Calculated properties

Within DFT (r2SCAN), Sn4Ni2Sc3 (space group C2/m) is found to have a bare Drude plasma energy of 2.92 eV, a smallest eigenvalue of the unscreened plasma frequency tensor of 1.94 eV, an energy of the lowest-lying plasmon of 14.46 eV, a solar absorptance of an opaque sample of 48 %, a fraction of daylight transmitted by a 10-nm-thick film of 23 % and a width of the hyperbolic region of 0.00 eV.